CuBS2 (space group I-42d) by ensemble Monte Carlo (on r2SCAN's valleys corrected by HSE06) -> fall of the electrons' velocity between the field of its maximum and twice that field 15 %, maximum drift velocity of electrons 1.60 10⁷ cm/s, field at which electrons reach 90% of their maximum velocity 41 kV/cm, electron mobility along the field by Monte Carlo 940 cm²/(V s), mean energy of electrons at 100 kV/cm 0.304 eV, mean velocity of electrons over their first 50 nm at 100 kV/cm 1.91 10⁷ cm/s